Simulation summary

Calculations on GaAl3As2P2 (No. 6) with SevenNet-0+D3(BJ) (machine-learned potential) yield a cell volume V of 171.6 Å³, a number of formula units Z of 1 and a volume per atom of 21.45 Å³. Calculations on Sn2TiO4 (No. 164) with DFT (r2SCAN) yield a cell volume V of 235.8 Å³ and a number of formula units Z of 2.